Formula  Space group  Case  Theory  Remark  Result
Ba1 Ge7 Lu6 O24  P21/m, No. 11  -  DFT-r2SCAN  -  hole effective mass at 17 degrees from the crystallographic a direction 8.5 m₀; hole effective mass along b 9.6 m₀; valence-band hole effective mass at an angle of 17° to the reciprocal axis c* 18 m₀
pyrite PtP2  -  CB electrons  r2SCAN + SOC  The undoped crystal's own electrons and holes change the coefficient by 10 μV/K or more up to 10¹⁸ per cm³ at 900 K, and the second set's often at heavier doping and lower temperature too. Those values hang on the gap, and on giving electrons and holes the same relaxation time. r2SCAN usually makes a gap too narrow. HSE06 gives these bands a gap of 1.69 eV  Seebeck coefficient at 300 K and a carrier concentration of 1e+18 cm⁻³ -475 μV/K; Seebeck coefficient at 300 K and a carrier concentration of 1e+19 cm⁻³ -288 μV/K; Seebeck coefficient at 300 K and a carrier concentration of 1e+20 cm⁻³ -162 μV/K; Seebeck coefficient at 300 K and a carrier concentration of 1e+21 cm⁻³ -98 μV/K
Al2 Mg5 Ti1  C222, No. 21  -  EAM (force field)  doubtful: it relaxed to a cell whose proportions differ from the given one's by over 8%  incompressibility 60 GPa
monoclinic LaTaO4  P21/c  Zr on La's site  r2SCAN with HSE06 band edges  further charges may be stable  zero-phonon energy for electron capture at a centre of charge +2 4.03 eV; relaxation energy for electron capture in charge state +2 1.18 eV; mean phonon energy of the q → q − 1 electron-capture transition with q = +2 58 meV; photoluminescence peak energy for radiative recombination of a conduction-band electron with the defect in charge state +2 2.86 eV; photoluminescence linewidth at 300 K for recombination of a conduction-band electron with the defect in charge state +2 0.69 eV
beta-Si3N4  P63/m  O on N's site next to P on Si's site  PBE0  some electrons of O_N–P_Si(-4) may be the host's own; O_N–P_Si(-4) may not be converged  (2-/4-) CTL above the VBM 5.80 eV
MgZr5Rh6  Immm  -  DFT-r2SCAN  -  450 nm reflectance 40 %; 550 nm reflectance 40 %; 633 nm reflectance 44 %; 650 nm reflectance 46 %
Cu3SbS4  Pmn21  N on S's site, site 2a at 0 0.83 0.11, in the growth that favours it most  r2SCAN with HSE06 band edges  further charges may be stable  defect formation energy ΔH_D,q (q = -1, E_F = E_V) 3.66 eV
Se1 Sr6 Te5  C2/m, No. 12  -  r2SCAN+rVV10  -  Sr–Se nearest-neighbor distance 3.20 Å; Sr–Te nearest-neighbor distance 3.29 Å
F2 K1 Nb1 O2  P21/m, No. 11  -  DFT-r2SCAN  -  hull distance 0.0 meV/atom; cohesive energy E_c 5.59 eV atom⁻¹; D_calc 3.57 g cm⁻³
Al1 Cs1 Cu1 F6  Pnma, No. 62  -  DFT-r2SCAN  -  C11 102 GPa; C12 31.2 GPa; C13 18.5 GPa; C22 132 GPa; C23 34.3 GPa; C33 78.5 GPa
Mg1 Mn1 O5 Si1  P-1, No. 2  -  r2SCAN+U shifted to the HSE06 gap  -  direct absorption onset at α = 1 μm⁻¹ 3.33 eV; calculated offset of the absorption onset above the band gap 0.11 eV; direct absorption onset at α = 10 μm⁻¹ 3.38 eV; absorption coefficient at 589 nm from direct transitions 0.00 per μm; photovoltaic efficiency limit of a 0.5 μm film from direct optical transitions 1.8 %
Ag2 Be1 Ge1 S4  I-42m, No. 121  -  DFT-PBEsol  doubtful  static dielectric constant κ 10.5
O4 Sn1 Zn2  P4122, No. 91  Li_Zn, at (0, 0.22, 0), Wyckoff 4a  DD-RSH-CAM  -  photoluminescence linewidth at 300 K for recombination of a conduction-band electron with the defect in charge state 0 0.74 eV
Na1 O6 Sr3 Ta1  R-3c, No. 167  -  r2SCAN shifted to the HSE06 gap  -  index of refraction at 589 nm for light polarized perpendicular to the c-axis 1.92; n_c(589 nm) 1.91
Ba1 Bi1 F1 Se2  P4/nmm, No. 129  -  HSE06 + SOC  -  intrinsic Seebeck coefficient at 300 K with DOS scattering -740 μV/K; intrinsic Seebeck coefficient at 600 K with DOS scattering -440 μV/K; intrinsic Seebeck coefficient at 900 K with DOS scattering -331 μV/K
Ta2WGa2  P4/mbm  -  DFT-r2SCAN  -  C_abs/V of a small sphere in water (400–700 nm) 12 μm²/μm³; C_abs/V of a small sphere in water (700–1350 nm) 5.0 μm²/μm³